* Fe2BiSbO8 (Immm): MACE-MPA-0 (machine-learned potential) conventional cell volume (Z = 2) 290.1 Å³
* InAu3Sn (Pmmn): PBEsol unit cell volume 206.2 Å³, number of atoms in the cell 10
* Sc2Nb2F13 (P1): r2SCAN unit cell volume 248.0 Å³, number of formula units Z 1, volume per atom 14.59 Å³
* PtBeSi3 (Cm): r2SCAN volume of the conventional unit cell (Z = 2) 155.8 Å³